Compound, Symmetry, Case, Theory, kL (no isotope scattering) [W m-1 K-1], CV [MJ/(m³ K)], Anharmonic phonon linewidth as a percentage of phonon frequency (weighted by heat capacity), Cubic anharmonic force as a percentage of the harmonic force at classical thermal displacements
LaCu3Fe4O12, Im-3, at 600 K, r²SCAN+U, 6.4, 3.77, 2.9, 20